First-principles data

At the HSE06 + spin-orbit coupling level, electrons in antiperovskite Mg3BiN shows a Seebeck coefficient at 300 K (doping 1e+18 per cm³) of -391 μV/K, a Seebeck coefficient at 300 K (doping 1e+19 per cm³) of -202 μV/K and a Seebeck coefficient at 300 K (doping 1e+20 per cm³) of -64 μV/K. At the r²SCAN+rVV10 level, a TiPtSn(110) (F-43m)/Te(10-10) (P3121) stack shows a work of separation of 1.54 J/m², a shortest distance across of 2.68 Å and an interface dipole of -0.08 eV. At the r2SCAN level, VCuZn (space group I4mm, #107) shows a permittivity at 633 nm (ε1) of 4.4 and a permittivity at 633 nm (ε2) of 22. At the PBEsol level, ordered In0.2Al0.8Sb (space group I-4, #82) (remark: doubtful) shows a mean electronic relative permittivity of 12.77, a mean lattice thermal conductivity at 300 K of 16.18 W/(m K), a lattice thermal conductivity across the c axis at 300 K of 16.51 W/(m K), a lattice thermal conductivity along the c axis at 300 K of 15.54 W/(m K), a mean lattice thermal conductivity at 300 K with a single isotope of each element of 16.32 W/(m K) and a long-wavelength refractive index (mean over directions) of 3.574.